DFT results

crystal	symmetry	method	−ε′/ε″ (633 nm)	α_s (opaque sample) [%]	width of the hyperbolic frequency range [eV]	average interband contribution to Im(ε) in the 800–2500 nm range
HfTe₂	R3̄m	r2SCAN+rVV10	0.32	58	0.04	7.8